First-principles data

[r2SCAN meta-GGA] BaCuP (P-6m2): lowest zone-center optical phonon frequency (negative if imaginary) = 111.1 cm⁻¹, α_V/3 (300 K) = 14.64 10⁻⁶/K, linear thermal expansivity normal to the c-axis at 300 K = 13.80 10⁻⁶/K, c-axis coefficient of thermal expansion (CTE) at 300 K = 16.33 10⁻⁶/K, average Grüneisen parameter at 300 K = 1.626, heat capacity at constant pressure (300 K) = 72.63 J/(mol K)
[PET-OMAD-S (machine-learned potential)] CuLuSe2 (C2/m): lowest zone-center optical phonon frequency (negative if imaginary) = 48.95 cm⁻¹, α_V/3 (300 K) = 16.76 10⁻⁶/K, average Grüneisen parameter at 300 K = 1.395, heat capacity at constant pressure (300 K) = 98.44 J/(mol K), entropy (298.15 K) = 163.60 J/(mol K)
[DFT (PBEsol)] CaSn (Cmcm): lowest zone-center optical phonon frequency (negative if imaginary) = 53.12 cm⁻¹, α_V/3 (300 K) = 15.73 10⁻⁶/K, average Grüneisen parameter at 300 K = 1.422, heat capacity at constant pressure (300 K) = 49.92 J/(mol K), entropy (298.15 K) = 81.58 J/(mol K) [lab value: standard entropy = 70.7 J/(mol K) (298 K)]
[PET-OMAD-S (machine-learned potential)] Bi2Pt (Fm-3m): lowest zone-center optical phonon frequency (negative if imaginary) = 95.45 cm⁻¹, α_V/3 (300 K) = 13.22 10⁻⁶/K, average Grüneisen parameter at 300 K = 2.161, heat capacity at constant pressure (300 K) = 75.72 J/(mol K), entropy (298.15 K) = 151.62 J/(mol K) [lab value: Bi2Pt (α): linear thermal expansion coefficient = 11 10⁻⁶/K (293 K)]
[DFT (PBEsol)] PdSnTi6 (Pm-3): lowest zone-center optical phonon frequency (negative if imaginary) = 120.2 cm⁻¹, α_V/3 (300 K) = 10.04 10⁻⁶/K, average Grüneisen parameter at 300 K = 1.665, heat capacity at constant pressure (300 K) = 195.20 J/(mol K), entropy (298.15 K) = 248.08 J/(mol K)
[DFT (PBEsol)] K2O6RuSc (Fm-3m): lowest zone-center optical phonon frequency (negative if imaginary) = 142.9 cm⁻¹, α_V/3 (300 K) = 8.356 10⁻⁶/K, average Grüneisen parameter at 300 K = 1.334, heat capacity at constant pressure (300 K) = 203.7 J/(mol K), entropy (298.15 K) = 204.0 J/(mol K)
[PET-OMAD-S (machine-learned potential)] stannite CdCu2GeTe4: lowest zone-center optical phonon frequency (negative if imaginary) = 41.86 cm⁻¹, α_V/3 (300 K) = 8.111 10⁻⁶/K, average Grüneisen parameter at 300 K = 0.869, heat capacity at constant pressure (300 K) = 193.92 J/(mol K), entropy (298.15 K) = 343.28 J/(mol K)
[r2SCAN meta-GGA] ordered Si0.5Ge0.5 (Pnnm): lowest zone-center optical phonon frequency (negative if imaginary) = 71.84 cm⁻¹, α_V/3 (300 K) = 4.252 10⁻⁶/K, average Grüneisen parameter at 300 K = 0.648, heat capacity at constant pressure (300 K) = 21.44 J/(mol K), entropy (298.15 K) = 24.67 J/(mol K)
[DFT (PBEsol)] O4SbSc (P21/c): lowest zone-center optical phonon frequency (negative if imaginary) = 110.7 cm⁻¹, average ε_∞ = 4.600, α_V/3 (300 K) = 3.638 10⁻⁶/K, average Grüneisen parameter at 300 K = 0.780, heat capacity at constant pressure (300 K) = 111.54 J/(mol K), entropy (298.15 K) = 102.30 J/(mol K)
[DFT (PBEsol)] Ru2TaTi (Fm-3m): lowest zone-center optical phonon frequency (negative if imaginary) = 167.4 cm⁻¹, α_V/3 (300 K) = 7.199 10⁻⁶/K, average Grüneisen parameter at 300 K = 2.041, heat capacity at constant pressure (300 K) = 97.72 J/(mol K), entropy (298.15 K) = 132.64 J/(mol K)
[DFT (PBEsol)] Ca2Sb2Sr (P-3m1): lowest zone-center optical phonon frequency (negative if imaginary) = 74.53 cm⁻¹, average ε_∞ = 8.283, α_V/3 (300 K) = 12.93 10⁻⁶/K, average Grüneisen parameter at 300 K = 1.048, heat capacity at constant pressure (300 K) = 122.25 J/(mol K), entropy (298.15 K) = 208.70 J/(mol K)
[r2SCAN meta-GGA] ordered Sn0.5Ge0.5O2 (Cmmm): lowest zone-center optical phonon frequency (negative if imaginary) = 133.1 cm⁻¹, α_V/3 (300 K) = 4.082 10⁻⁶/K, average Grüneisen parameter at 300 K = 1.004, heat capacity at constant pressure (300 K) = 53.64 J/(mol K), entropy (298.15 K) = 47.55 J/(mol K)